Compound	Symmetry	Theory	Result
tetragonal Pt₆CuAl	P4/mmm, No. 123	DFT-r2SCAN	Pt 5d PDOS at E_F (states/eV/Pt atom) 0.94; Cu 3d PDOS at E_F (states/eV/Cu atom) 0.44; Al 3p PDOS at E_F (states/eV/Al atom) 0.14
tetragonal VH₂ (vanadium dihydride)	I4/mmm, No. 139	DFT-r2SCAN	V 3d PDOS at E_F (states/eV/V atom) 1.18; H 1s PDOS at E_F (states/eV/H atom) 0.009
monoclinic Ba₂Mg₂Pd	C2/c, No. 15	DFT-r2SCAN	Ba 5d PDOS at E_F (states/eV/Ba atom) 1.11; Pd 4d PDOS at E_F (states/eV/Pd atom) 0.12
orthorhombic HfRh₂	Cmmm, No. 65	DFT-r2SCAN	Hf 5d PDOS at E_F (states/eV/Hf atom) 0.32; Rh 4d PDOS at E_F (states/eV/Rh atom) 0.57
tetragonal Ba₂Pt₄Bi₃Sb	P4̄m2, No. 115	r²SCAN+rVV10	Ba 5d PDOS at E_F (states/eV/Ba atom) 0.49; Pt 5d PDOS at E_F (states/eV/Pt atom) 0.37; Bi 6s PDOS at E_F (states/eV/Bi atom) 0.045; Bi 6p PDOS at E_F (states/eV/Bi atom) 0.54; Sb 5s PDOS at E_F (states/eV/Sb atom) 0.092; Sb 5p PDOS at E_F (states/eV/Sb atom) 0.38
ScMgRh2	P4/mmm	DFT-r2SCAN	Sc 3d PDOS at E_F (states/eV/Sc atom) 0.24; Rh 4d PDOS at E_F (states/eV/Rh atom) 0.35
cubic Mg₆Ni₁₆As₇	Fm3̄m, No. 225	DFT-r2SCAN	Ni 3d PDOS at E_F (states/eV/Ni atom) 0.48; As 4s PDOS at E_F (states/eV/As atom) 0.054; As 4p PDOS at E_F (states/eV/As atom) 0.29
orthorhombic Mn₃Al₅	Cmmm, No. 65	DFT-r2SCAN	Mn 3d PDOS at E_F (states/eV/Mn atom) 0.57; Al 3p PDOS at E_F (states/eV/Al atom) 0.14
monoclinic CuZn	C2/m, No. 12	DFT-r2SCAN	Cu 3d PDOS at E_F (states/eV/Cu atom) 0.073; Zn 3d PDOS at E_F (states/eV/Zn atom) 0.007
orthorhombic LaRh₅Sb₂	Immm, No. 71	DFT-r2SCAN	La 5d PDOS at E_F (states/eV/La atom) 0.49; La 4f PDOS at E_F (states/eV/La atom) 0.074; Rh 4d PDOS at E_F (states/eV/Rh atom) 0.72; Sb 5s PDOS at E_F (states/eV/Sb atom) 0.053; Sb 5p PDOS at E_F (states/eV/Sb atom) 0.27
tetragonal Sr₂Cu₄AlGe₃	P4̄m2, No. 115	DFT-r2SCAN	Sr 4d PDOS at E_F (states/eV/Sr atom) 0.42; Cu 3d PDOS at E_F (states/eV/Cu atom) 0.15; Al 3p PDOS at E_F (states/eV/Al atom) 0.43; Ge 4s PDOS at E_F (states/eV/Ge atom) 0.042; Ge 4p PDOS at E_F (states/eV/Ge atom) 0.54
orthorhombic ZrPd₂Si₂	Cmc2₁, No. 36	DFT-r2SCAN	Zr 4d PDOS at E_F (states/eV/Zr atom) 0.82; Pd 4d PDOS at E_F (states/eV/Pd atom) 0.22; Si 3p PDOS at E_F (states/eV/Si atom) 0.22